First-principles data

Crystal  Space group  Theory  Remark  Mixing energy relative to LiF and KF in the Fm-3m structure [meV atom⁻¹]
cubic ordered K0.25Li0.75F  Pm-3m  PBEsol  doubtful: the cell and its end members may not have kept one structure  298.7